Simulation summary

Within PBEsol, AgAuBr6 in P312 is found to have a unit-cell volume (Z = 1) of 209.8 Å³.
Within r2SCAN, CrSrTeO6 in P-31c is found to have a conventional cell volume (Z = 2) of 244.8 Å³.
Within PET-OMat-S (machine-learned potential), TaGe2 in P6_222 is found to have a volume of the conventional unit cell (9 atoms) of 148.2 Å³.
LuB6 in Pm-3m was studied in PET-MAD-S 1.6 (machine-learned potential), where its unit cell volume equals 66.78 Å³, its number of atoms in the cell equals 7 and its volume per atom equals 9.540 Å³.
LaAg6Si2 in P4/mmm was studied in r2SCAN, where its unit-cell volume (Z = 1) equals 168.6 Å³.
Within PET-OMAD-S (machine-learned potential), Cd2Ca3AsP3 in Cm is found to have a cell volume V of 394.9 Å³, a number of atoms in the cell of 18 and a volume per atom of 21.94 Å³.
pilsenite (Bi4Te3) was studied in PBE+D3(BJ), where its unit cell volume (hexagonal axes) equals 711.0 Å³ and its number of atoms in the cell equals 21.
Ti2MoSi2 in C2/m was studied in HSEsol, where its unit cell volume equals 143.3 Å³, its number of formula units Z equals 2 and its volume per atom equals 14.33 Å³.
Within r2SCAN, Mg6Ba2Si2Ge in Cm is found to have a volume of the conventional unit cell (44 atoms) of 1144 Å³ and a volume per atom of 25.99 Å³.
Within GFN1-xTB (tight binding), ordered W0.5Mo0.5S0.5Se1.5 in P3m1 is found to have a unit-cell volume (6 atoms) of 112.4 Å³.
Within PET-OMAD-S (machine-learned potential), RhMo2Nb3 in P4/mmm is found to have a conventional cell volume (6 atoms) of 96.71 Å³ and a volume per atom of 16.12 Å³.
Within r2SCAN, Sn2C in Fm-3m is found to have a unit-cell volume (Z = 4) of 251.5 Å³ and a volume per atom of 20.96 Å³.
Within PBE, ZnCd5SSe5 in Pm is found to have a volume of the conventional unit cell of 336.5 Å³ and a number of formula units Z of 1.
Ni5Fe3 in Cmmm was studied in r2SCAN, where its unit cell volume equals 176.2 Å³ and its number of atoms in the cell equals 16.
Within CHGNet 0.3.0 (machine-learned potential), Al2O3 in R-3 is found to have a unit cell volume (hexagonal axes) of 276.2 Å³, a number of formula units Z of 6 and a volume per atom of 9.207 Å³.
Within PBEsol, Sn2InAu9 in P4/mmm is found to have a volume of the unit cell (12 atoms) of 221.0 Å³ and a volume per atom of 18.42 Å³.